First-principles data

1. tetragonal Cd1 Pb2 S4 Sn1 (space group P4mm): DFT (PBEsol) volume of the conventional unit cell (8 atoms) 190.7 Å³, volume per atom 23.84 Å³
2. orthorhombic Al1 As1 O4 (space group Cmmm): DFT-LDA volume of the conventional unit cell (12 atoms) 107.1 Å³
3. triclinic C6H10BrNO2 (space group P-1): HSE06+D3 volume of the conventional unit cell 382.0 Å³, number of formula units Z 2
4. Sc3InN4 (space group P21/m): r2SCAN meta-GGA volume of the conventional unit cell 188.4 Å³, number of formula units Z 2, volume per atom 11.77 Å³
5. orthorhombic Ba2 Er1 In1 S5 (space group Cmc21): r²SCAN+rVV10 volume of the conventional unit cell (36 atoms) 946.1 Å³
6. BiNbN2Cl2 (space group Cmmm): DFT (PBE) volume of the conventional unit cell (12 atoms) 230.9 Å³
7. orthorhombic Mo1 Ta2 (space group Fmmm): DFT (PBEsol) volume of the conventional unit cell 201.7 Å³, number of atoms in the cell 12, volume per atom 16.81 Å³
8. tetragonal K3 O8 Ta1 (space group I-42m): r2SCAN meta-GGA volume of the conventional unit cell (Z = 2) 360.0 Å³